Computed values

Formula, Space group, Theory, Result
Ga8N5P3, "P3m1, no. 156", PET-OMAD-S+D3(BJ) (machine-learned potential), cell volume V 223.1 Å³; number of atoms in the cell 16; volume per atom 13.94 Å³
CsLi2(OH)3, "P2_1/m, no. 11", DFT-HSE06, unit cell volume (18 atoms) 211.1 Å³
(S2Cl2)(POCl3), "P1, no. 1", r²SCAN+D4, unit cell volume 248.1 Å³; number of formula units Z 1; volume per atom 27.57 Å³
C6H4Br2S, P21/c, PET-MAD-S 1.6+D3(BJ) (machine-learned potential), volume of the unit cell 739.1 Å³; number of atoms in the cell 52
Sc-Cd-Ag compound ScCdAg2, "P4mm, no. 99", DFT-HSE06, unit-cell volume 78.77 Å³; number of atoms in the cell 4; volume per atom 19.69 Å³
Rb4HCl3, "Cmmm, no. 65", PET-MAD-S 1.6+D3(BJ) (machine-learned potential), unit-cell volume (16 atoms) 536.8 Å³
CsCuTeS3, "P2_13, no. 198", r²SCAN+rVV10, unit-cell volume (24 atoms) 734.6 Å³
Hg6S5Te, P3m1, DFT-PBE, volume of the conventional unit cell 343.0 Å³; number of formula units Z 1
Li-Zr-Ir-Ni compound LiZrIrNi, "F-43m, no. 216", rSCAN, volume of the unit cell 235.4 Å³; number of formula units Z 4; volume per atom 14.71 Å³
wurtzite AlSb, -, DFT-PBEsol, unit-cell volume (Z = 2) 116.6 Å³
La5Ir3Al2, I213, DFT-r2SCAN, volume of the unit cell 1008 Å³; number of atoms in the cell 40
silver lanthanum oxide (AgLaO2), "P6_3/mmc, no. 194", DFT-r2SCAN, volume of the unit cell (Z = 2) 155.5 Å³
ordered WSe0.75Te1.25, "P3m1, no. 156", rev-vdW-DF2, volume of the conventional unit cell (12 atoms) 282.1 Å³
Cd3ZnSe2Te2, "P3m1, no. 156", PET-OMat-S+D3(BJ) (machine-learned potential), unit cell volume 240.4 Å³; number of formula units Z 1; volume per atom 30.05 Å³
scandium niobium fluoride (ScNbF7), "Imma, no. 74", HSE06+D3, cell volume V (36 atoms) 589.3 Å³
Pt-Cd compound PtCd2, "P4/mmm, no. 123", DFT-r2SCAN, conventional cell volume 64.80 Å³; number of atoms in the cell 3
GeSiO4, "Cmmm, no. 65", PET-MAD-S 1.6 (machine-learned potential), cell volume V 102.4 Å³; number of formula units Z 2
ilmenite CdSnO3, R-3, DFT-HSE06, "unit cell volume (hexagonal axes, Z = 6) 389.6 Å³"
ordered GaP0.25As0.75, "Pmm2, no. 25", DFT (LDA), volume of the unit cell (8 atoms) 172.4 Å³
Ag-In-Sn compound Ag8In3Sn, "Imm2, no. 44", DFT-r2SCAN, volume of the unit cell (Z = 2) 459.6 Å³; volume per atom 19.15 Å³
cobalt palladium thallium boride (CoPd5Tl2B2), "P4/mbm, no. 127", DFT-PBE, unit cell volume (Z = 2) 301.0 Å³
lead bismuth niobium oxide (Pb2BiNbO6), "P4/mmm, no. 123", MACE-MPA-0 (machine-learned potential), cell volume V 156.7 Å³; number of atoms in the cell 10; volume per atom 15.67 Å³
Ga4As3N, "Pm-3m, no. 221", PET-OMat-S (machine-learned potential), unit cell volume (Z = 1) 140.0 Å³
Pd-Cu-In compound PdCu4In, "Cmmm, no. 65", SG4, cell volume V (12 atoms) 161.9 Å³